First-principles data

Within r2SCAN and r2SCAN+rVV10, CdTe3Zn2 (Cc, #9) (remark: signs depend on the cell's orientation) is found to have a lattice contribution to the linear electro-optic coefficient r33 of -0.38 pm/V, a lattice contribution to the linear electro-optic coefficient r11 of 0.24 pm/V, a lattice contribution to the linear electro-optic coefficient r62 of -0.25 pm/V, a lattice contribution to the linear electro-optic coefficient r21 of -0.27 pm/V, a lattice contribution to the linear electro-optic coefficient r23 of 0.22 pm/V and a lattice contribution to the linear electro-optic coefficient r42 of 0.17 pm/V.
Au3NbSe2Te2 (Cmm2, #35) was studied in r2SCAN and r2SCAN+rVV10 (remark: signs depend on the cell's orientation), where its lattice contribution to the linear electro-optic coefficient r42 equals 0.58 pm/V, its lattice contribution to the linear electro-optic coefficient r23 equals 0.40 pm/V, its lattice contribution to the linear electro-optic coefficient r13 equals -1.32 pm/V, its lattice contribution to the linear electro-optic coefficient r33 equals 0.52 pm/V and its lattice contribution to the linear electro-optic coefficient r51 equals -0.51 pm/V.
AgAl2CuTe4 (I-4, #82) was studied in r2SCAN and r2SCAN+rVV10 (remark: signs depend on the cell's orientation), where its lattice contribution to the linear electro-optic coefficient r41 equals 0.45 pm/V, its lattice contribution to the linear electro-optic coefficient r63 equals 0.23 pm/V, its lattice contribution to the linear electro-optic coefficient r51 equals 0.01 pm/V and its lattice contribution to the linear electro-optic coefficient r13 equals 0.01 pm/V.
BaP10 (Cmc2_1, #36) was studied in r²SCAN (remark: signs depend on the cell's orientation), where its lattice contribution to the linear electro-optic coefficient r33 equals 0.03 pm/V, its lattice contribution to the linear electro-optic coefficient r42 equals 0.12 pm/V, its lattice contribution to the linear electro-optic coefficient r13 equals -0.21 pm/V, its lattice contribution to the linear electro-optic coefficient r23 equals -0.72 pm/V and its lattice contribution to the linear electro-optic coefficient r51 equals 0.41 pm/V.
Au2BaSe4Si (I222, #23) was studied in r2SCAN and r2SCAN+rVV10 (remark: signs depend on the cell's orientation), where its lattice contribution to the linear electro-optic coefficient r41 equals -5.31 pm/V, its lattice contribution to the linear electro-optic coefficient r52 equals -0.62 pm/V and its lattice contribution to the linear electro-optic coefficient r63 equals -0.21 pm/V.
O4SrTlV (P2_12_12_1, #19) was studied in r²SCAN (remark: signs depend on the cell's orientation), where its lattice contribution to the linear electro-optic coefficient r41 equals -0.33 pm/V, its lattice contribution to the linear electro-optic coefficient r52 equals -0.18 pm/V and its lattice contribution to the linear electro-optic coefficient r63 equals 0.07 pm/V.
Bi6Ca4O13 (Amm2, #38) was studied in r²SCAN (remark: signs depend on the cell's orientation), where its lattice contribution to the linear electro-optic coefficient r51 equals -5.96 pm/V, its lattice contribution to the linear electro-optic coefficient r23 equals -0.39 pm/V, its lattice contribution to the linear electro-optic coefficient r33 equals -0.77 pm/V, its lattice contribution to the linear electro-optic coefficient r42 equals 1.74 pm/V and its lattice contribution to the linear electro-optic coefficient r13 equals -0.31 pm/V.
Within r²SCAN, 10H-CSi (P3m1, #156) (remark: signs depend on the cell's orientation) is found to have a lattice contribution to the linear electro-optic coefficient r51 of -0.25 pm/V, a lattice contribution to the linear electro-optic coefficient r13 of -0.27 pm/V and a lattice contribution to the linear electro-optic coefficient r22 of 0.00 pm/V.
GaO4V (I-4, #82) was studied in r²SCAN (remark: signs depend on the cell's orientation), where its lattice contribution to the linear electro-optic coefficient r13 equals -0.33 pm/V, its lattice contribution to the linear electro-optic coefficient r41 equals -0.21 pm/V, its lattice contribution to the linear electro-optic coefficient r63 equals 0.11 pm/V and its lattice contribution to the linear electro-optic coefficient r51 equals 0.53 pm/V.